DFT results

When the Pd-Bi compound Pd4Bi in Imma is calculated with DFT (r2SCAN), the energy above the ground-state hull is 84 meV atom⁻¹, the atomisation energy per atom is 3.87 eV atom⁻¹, the N(EF) is 0.82 per eV per atom, the band-structure Sommerfeld coefficient γ_band is 9.65 mJ/(mol K²), the mass per unit volume is 12.38 g/cm³ and the DFT+SOC formation energy is -0.082 eV atom⁻¹.